| Formula | Space group | Theory | Calculated band gap [eV] | experimental value |
|---|---|---|---|---|
| Br6Hg3Te2Zr | No. 164 | hybrid DFT (HSE06) | 3.11 | - |
| Ga2AlInO6 | Cm | HSE06@PBE | 4.07 | - |
| Li2WO4 | I41/amd | hybrid DFT (HSE06) | 5.69 | Li2WO4 (R-3): optical gap = 3.5 eV (indirect allowed Tauc fit, UV-Vis Kubelka-Munk Tauc plot) |
| AgBa2InO4 | No. 123 | hybrid DFT (HSE06) | 2.50 | - |